{"formula": "tetragonal SiO2", "sg": "I41/amd", "xc": "DFT (PBE)", "unit cell volume (Z = 4) [Å³]": 107.4}
{"formula": "InB3N4", "sg": "C2/m", "xc": "rev-vdW-DF2", "volume of the unit cell (Z = 4) [Å³]": 339.6, "volume per atom [Å³]": 10.61}
{"formula": "tetragonal V2MnIn5", "sg": "P4/mbm", "xc": "r2SCAN meta-GGA", "volume of the conventional unit cell (16 atoms) [Å³]": 320.8, "volume per atom [Å³]": 20.05}
{"formula": "tetragonal K2MgSnTe4", "sg": "I-42m", "xc": "r2SCAN+rVV10", "unit-cell volume (16 atoms) [Å³]": 539.5, "volume per atom [Å³]": 33.72}
{"formula": "AlSe", "sg": "P63/mmc", "xc": "r2SCAN+rVV10", "unit-cell volume (Z = 4) [Å³]": 200.3}
{"formula": "orthorhombic ScYAl2O6", "sg": "Imm2", "xc": "DFT (PBE)", "unit cell volume (Z = 2) [Å³]": 201.7}
{"formula": "BaSn", "sg": "P63/mmc", "xc": "PET-OMat-S (machine-learned potential)", "cell volume (4 atoms) [Å³]": 178.1}
{"formula": "delafossite CuFeO2", "xc": "r2SCANh", "unit-cell volume (hexagonal axes) [Å³]": 135.6, "number of atoms in the cell": 12}